Computed values

Li3P7 (P212121), S_P, 4a (0.03, 0.93, 0.23) by r2SCAN with HSE06 band edges (remark: further charges may be stable) → ε(−1/+1) − Ev 1.47 eV, Ec − ε(−1/+1) 1.07 eV
Ga2SbSe (P-3m1) by r2SCAN+D4 → energy barrier for interlayer sliding 1.84 meV/Å^2, barrier height for layer gliding (at the higher-barrier gap where there are two) 1.84 meV/Å^2
Ho2OSeF2 (P63/m) by r2SCAN meta-GGA → oxygen electric field gradient (Vzz) 1.34 ×10²¹ V/m², O-site field-gradient asymmetry parameter 0.14, O NQCC (absolute value) 0.831 MHz, highest-frequency O NQR line 0.248 MHz, selenium electric field gradient (Vzz) -5.19 ×10²¹ V/m², Se-site field-gradient asymmetry parameter 0.49
NbNi6Ge (P-6m2) by r2SCAN meta-GGA → Ge NQCC (absolute value) 4.50 MHz, highest-frequency Ge NQR line 0.749 MHz
TlErS2(0001)/AgInTe2(001) by r2SCAN+rVV10 with HSE06 band edges (remark: 4f levels left out) → VBM of TlErS2 relative to AgInTe2 1.04 eV, CBM of TlErS2 relative to AgInTe2 2.06 eV
Sc3SbTe2 (R-3m) by r2SCAN+rVV10 → shear modulus G 41 GPa, Young's modulus E 103 GPa
GaGeBr5 (Cc) by r2SCAN+rVV10 → atomic volume 33.1 Å³ per atom
Fe2TlNaS4 (Cm) by SCAN (remark: not the ground state; doubtful: it includes the strain energy of another functional's geometry) → formation energy per atom -0.48 eV per atom
SnMgP2O7 (P-1) by r2SCAN shifted to the HSE06 gap → refractive index n (λ → ∞) 1.81, high-frequency dielectric constant 3.29, index of refraction n for 589 nm light 1.85, optical anisotropy Δn in the long-wavelength limit 0.075, Δn(589 nm) 0.104, νd 28
RbO2Cl (Cmcm), +1% (001) biaxial strain by r2SCAN meta-GGA → first-shell O bond distance (max.) 1.574 Å, strain perpendicular to the (001) plane -0.750 %
Ba2Ga2SiO7 (P21) by r2SCAN meta-GGA (remark: signs depend on the cell's orientation) → Pockels tensor component r32 0.36 pm/V, Pockels tensor component r52 0.30 pm/V, Pockels tensor component r63 0.29 pm/V, Pockels tensor component r41 -0.21 pm/V, Pockels tensor component r22 -0.13 pm/V, Pockels tensor component r61 0.09 pm/V
Sr3Sc2Cr2As2O5 (I4/mmm) by DFT (PBEsol) → volumetric mass density 5.126 g/cm3, mean nearest-neighbor separation 2.280 Å, cell length a 4.054 Å, c-axis lattice parameter 27.07 Å, average Sr-site bond length (first coordination sphere) 2.790 Å
RbPrSe2(10-14) grown on hexagonal MoTe2(0001) by r2SCAN+rVV10 → interface separation energy 0.33 J/m2, smallest cross-interface atomic separation 3.72 Å, interfacial dipole -0.24 eV
Bi3As5O12 (P1) by r2SCAN meta-GGA → high-frequency dielectric constant 4.59
ZnN (F-43m) by DFT (PBEsol) → near-Fermi-level density of states (DOS, window half-width ≈ 0.2 eV) 0.753 states/eV per atom, average Fermi velocity 4.642 10⁵ m/s, modulus of rigidity (Hill average) 23.22 GPa, Hill-averaged Young's modulus 66.25 GPa, elastic constant C11 160.5 GPa, elastic constant C12 145.6 GPa
MoGa2O6 (P42/mnm) by r2SCAN+U → volumetric mass density 5.93 g/cm3